Simulation summary

compound, symmetry, case, functional, "average lattice thermal conductivity at 300 K (BTE, r2SCAN) with the atomic mass of one element changed [W/m·K]", "lattice thermal conductivity along the most conductive direction at 300 K (BTE, r2SCAN, atomic mass of one element changed) [W/m·K]", "lowest directional κL at 300 K (r2SCAN, phonon BTE, mass of one element altered) [W/m·K]", κ_lat anisotropy ratio (max/min) at 300 K from the r2SCAN phonon BTE with mass substitution on a single element, "κ_lat (avg., isotopically pure, 300 K, r2SCAN-BTE, mass of one element modified) [W/m·K]", "mean fractional linewidth ⟨Γ/ω⟩ at T = 300 K from the phonon BTE (r2SCAN, one element assigned a different mass) [%]"
La2Zr2O7, Fd-3m, "temperature: 300, mass of: La, mass: 55.0", "Boltzmann equation in r2SCAN, with La's mass set to 55", 3.40, 3.40, 3.40, 1.00, 3.41, 4.81
Al2WO6, P42/mnm, "temperature: 300, mass of: W, mass: 96.0", "Boltzmann equation in r2SCAN, with W's mass set to 96", 16.03, 16.74, 14.60, 1.15, 16.12, 1.46